{"formula": "CaFe₂S₄", "sg": "I4/m, No. 87", "xc": "TASK", "total magnetic moment per atom [Bohr magnetons per atom]": 0.00}
{"formula": "Fe5NiPt6", "sg": "Cmmm", "xc": "r²SCAN", "plasma frequency [eV]": 5.49, "Fermi velocity v_F (rms) [×10⁵ m/s]": 5.87, "ρ_0 × λ [×10⁻¹⁶ Ω m²]": 13.2, "minimum plasma energy ħω_p [eV]": 5.35, "maximum plasma frequency [eV]": 5.62, "resistivity × MFP along the best axis [×10⁻¹⁶ Ω m²]": 11.7}
{"formula": "ZnGe2F6", "sg": "C2/c", "xc": "r2SCAN+rVV10", "F 2p electron count per atom (filled states)": 5.6, "occupied F 2p band centre relative to the VBM [eV]": -4.01}
{"formula": "SrMnCl₄", "sg": "I4₁/amd, No. 141", "xc": "r2SCAN+U+rVV10 shifted to the HSE06 gap", "direct-transition absorption onset at α = 1 × 10⁴ cm⁻¹ [eV]": 5.77, "computed absorption onset energy minus bandgap [eV]": 0.05, "direct-transition absorption onset at α = 10 × 10⁴ cm⁻¹ [eV]": 6.10, "direct absorption coefficient at 589 nm [per μm]": 0.00, "ideal solar conversion efficiency of a 0.5 micron thick PV cell without phonon-assisted absorption [%]": 0.0}
{"formula": "TiSi/Si(111) interface, with interfacial Sb", "xc": "r2SCAN with HSE06 band edges", "remark": "this method failed its lab check", "n-type Schottky barrier [eV]": 0.20, "p-type Schottky barrier [eV]": 0.91}
{"formula": "PtIn₆Ge₂O₉", "sg": "Fm3̄m, No. 225", "case": "Cr dopant on a Pt site, in the growth regime where the defect forms most readily", "xc": "r2SCAN with HSE06 band edges", "formation energy (E_F = E_g/2) [eV]": 3.74}
{"formula": "Zn2Cd3SSe4", "sg": "Imm2", "xc": "TASK", "hole effective mass m_h* harmonically averaged over directions [mₑ]": 0.354}
{"formula": "NaAg2ScCl6", "sg": "R-3", "case": "-1% uniaxial strain along [1-100]", "xc": "HSE", "uniaxial stress σ (positive in tension) [GPa]": -0.303}
{"formula": "RbSc(SO4)2", "sg": "P-3m1", "xc": "r²SCAN", "computed bandgap [eV]": 4.75}
{"formula": "Pd₅B₂(100) [C2/c] on top of SnO₂(100) [P4₂/mnm], fit 2", "xc": "r2SCAN+rVV10", "minimum interfacial distance [Å]": 1.31, "dipole-induced potential shift at the interface [eV]": -1.36}
{"formula": "a-Si–N–O (36.4 at.% Si, 18.2 at.% N and 45.5 at.% O)", "case": "W dopant on a Si site, mean of the individual site values", "xc": "HSE", "remark": "this method missed its lab check in oxides; a learned potential made the glass; HSE06 spreads holes too much in silica", "vertical defect level above E_v, charge state 0 to -1 [eV]": 5.22, "vertical charge transition level below the CBM, charge 0 to -1 [eV]": 0.24, "vertical defect level above E_v, charge state -1 to 0 [eV]": 2.31, "vertical charge transition level below the CBM, charge -1 to 0 [eV]": 3.14}
{"formula": "ordered Ga₀.₈₇₅Al₀.₁₂₅As", "sg": "F4̄3m, No. 216", "xc": "r²SCAN", "EFG V_zz (Al) [×10²¹ V/m²]": 0.00}
{"formula": "SrWO₄", "sg": "C2/c, No. 15", "case": "Cd dopant on a W site, 1/4 substitution", "xc": "DD-r2SCANH", "remark": "doubtful", "computed largest E_g near the Fermi energy [eV]": 4.468}
{"formula": "Cs₂NpSnS₄", "sg": "P2/m, No. 10", "xc": "r2SCAN+rVV10", "m_h at 5° to [100] [mₑ]": 0.38, "effective hole mass parallel to b [mₑ]": 0.92, "m* of holes at 5° from the normal to (001) [mₑ]": 2.1}
{"formula": "Gd₂W₄O₁₅", "sg": "P2₁/c, No. 14", "case": "Si interstitial defect", "xc": "r²SCAN", "ΔV on adding one Si atom [Å3]": -13.4, "change in total magnetic moment of the cell on adding one Si atom [μ_B]": 2}
{"formula": "Hf₂CrB₆", "sg": "P6/mmm, No. 191", "xc": "r²SCAN", "remark": "metallic, and in good metals electrons carry most of the heat", "bulk modulus divided by modulus of rigidity": 1.06, "longitudinal acoustic velocity [km/s]": 7.61, "shear sound velocity [km/s]": 4.92, "average speed of sound [km/s]": 5.40, "Debye temp. [K]": 763, "amorphous limit of the lattice thermal conductivity [W/m-K]": 2.2}
{"formula": "Cs₂Hg₃I₈·H₂O", "sg": "Cm, No. 8", "xc": "r2SCAN+rVV10", "n-type DOS effective mass [mₑ]": 0.34, "effective density of states at the conduction band edge at 300 K [per cm³]": 5e+18, "energy separation between the two lowest conduction bands [eV]": 0.64, "effective mass (holes) [mₑ]": 1.9, "hole DOS effective mass [mₑ]": 2.5, "N_V (300 K) [per cm³]": 1e+20}
{"formula": "BaIrIn₃", "sg": "Pnma, No. 62", "xc": "r²SCAN", "formation energy per atom [eV/atom]": -0.47}
{"formula": "La₂Mo₂O₇", "sg": "I4₁/a, No. 88", "xc": "r2SCAN+U", "shear modulus μ [GPa]": 80, "Young's modulus [GPa]": 210}
{"formula": "Ba₃BiHf₂O₉", "sg": "P3̄m1, No. 164", "xc": "r²SCAN", "elastic tensor component C11 [GPa]": 263, "elastic tensor component C12 [GPa]": 87.4, "elastic tensor component C13 [GPa]": 96.8, "elastic tensor component C33 [GPa]": 251, "elastic tensor component C44 [GPa]": 97.4, "elastic tensor component C14 [GPa]": -14.9}
{"formula": "ordered MgSe₀.₅S₀.₅", "sg": "R3̄m, No. 166", "case": "S vacancy, in the growth regime where the defect forms most readily", "xc": "r2SCAN with HSE06 band edges", "E_form at the VBM (q = +2) [eV]": -2.33, "E_form at the VBM (q = +1) [eV]": -0.58, "E_form at the VBM (q = 0) [eV]": 1.50, "E_form at the VBM (q = -1) [eV]": 4.81}
{"formula": "Rb₂CaCd₂O₄", "sg": "C2/m, No. 12", "xc": "GGA-PBEsol", "computed bandgap [eV]": 1.30}
{"formula": "Lu2Sn", "sg": "P63/mmc", "xc": "SevenNet-0 (machine-learned potential)", "formation energy per atom [eV/atom]": -0.53}
{"formula": "HgCr₂S₄", "sg": "Fd3̄m, No. 227", "xc": "SCAN", "volume per atom [Å3/atom]": 19.3}